At the r2SCAN level, Ti2MoFe5B2 in P4/mbm shows a V_zz at the Ti nucleus of 0.82 ×10²¹ V/m², an EFG asymmetry (Ti) of 0.79, an absolute value of eQV_zz/h at the titanium nucleus of 4.92 MHz, a highest Ti NQR frequency of 0.985 MHz, a V_zz at the Mo nucleus of -3.23 ×10²¹ V/m² and an EFG asymmetry (Mo) of 0.00.